Simulation summary

- SrHfIrAl [F-43m]: DFT-PBEsol unit cell volume (16 atoms) 300.7 Å³
- HgSnSe2 [R-3m]: DFT (LDA) cell volume (hexagonal axes, 12 atoms) 284.5 Å³, volume per atom 23.71 Å³
- InSbO3 [C2/c]: r2SCAN+rVV10 unit-cell volume 2288 Å³, number of formula units Z 32
- L12 Pt3Pb [Pm-3m]: DFT-PBEsol unit-cell volume 67.32 Å³, number of atoms in the cell 4, volume per atom 16.83 Å³
- molybdenum dioxide (MoO2) [Fm-3m]: HISS unit cell volume (Z = 4) 116.4 Å³
- MnFe3In3GaO12 [C2/c]: r2SCAN+U volume of the unit cell (80 atoms) 910.4 Å³
- Cs2ZnSeSO6 [R3m]: MACE-MPA-0 (machine-learned potential) unit-cell volume (hexagonal axes) 602.9 Å³, number of atoms in the cell 33
- LaTl2 [P6/mmm]: DFT-r2SCAN conventional cell volume (Z = 1) 88.80 Å³, volume per atom 29.60 Å³
- InGaAlP3 [Imm2]: DFT-PBE volume of the unit cell 271.0 Å³, number of formula units Z 2
- CaMgAl4 [F-43m]: MACE-MPA-0 (machine-learned potential) unit cell volume 482.0 Å³, number of formula units Z 4
- Na2MgMnO4 [P2/m]: r2SCAN+U unit cell volume (8 atoms) 80.80 Å³, volume per atom 10.10 Å³
- rocksalt vanadium monohydride: DFT-PBEsol unit cell volume (8 atoms) 59.40 Å³, volume per atom 7.425 Å³
- monoclinic zirconia [P2_1/c]: DFT-r2SCAN unit-cell volume 141.6 Å³, number of formula units Z 4
- B4P3N [P-43m]: SCAN volume of the conventional unit cell 80.59 Å³, number of formula units Z 1
- BaSiO3 [R-3]: DFT-r2SCAN conventional cell volume (hexagonal axes) 1514 Å³, number of atoms in the cell 90, volume per atom 16.82 Å³
- Pt2Pd2GeV [Pmmm]: DFT-PBEsol cell volume 94.89 Å³, number of formula units Z 1, volume per atom 15.81 Å³
- TlAuCl2 [I4/mcm]: r2SCAN+rVV10 unit cell volume (Z = 4) 429.1 Å³
- HfZrTi2O8 [P422]: SevenNet-l3i5 (machine-learned potential) volume of the unit cell 128.7 Å³, number of formula units Z 1
- Ga3AlP4 [P-43m]: DFT-r2SCAN unit cell volume 162.5 Å³, number of formula units Z 1, volume per atom 20.31 Å³
- ScTi4P5 [P6_3/mmc]: r2SCAN+rVV10 conventional cell volume 1278 Å³, number of formula units Z 8, volume per atom 15.97 Å³
- CuZrWO6 [P42nm]: DFT-PBEsol unit cell volume (Z = 2) 207.2 Å³
- YV6S8 [P2/m]: DFT-r2SCAN conventional cell volume 264.4 Å³, number of atoms in the cell 15
- PbCuO2Br [Cmmm]: r2SCANh conventional cell volume (20 atoms) 388.2 Å³
- BaNpO2(PO4)·H2O [P2_1/c]: DFT-r2SCAN volume of the unit cell 625.9 Å³, number of formula units Z 4